{"formula": "CuSTeZn", "sg": "No. 160", "xc": "r2SCAN", "density of states N(E) averaged over approximately EF ± 0.2 eV [states/eV per atom]": 0.584, "mean magnitude of the group velocity on the Fermi surface [10⁵ m/s]": 4.271}
{"formula": "CVW", "sg": "No. 31", "xc": "r2SCAN", "E_form [eV/atom]": -0.39}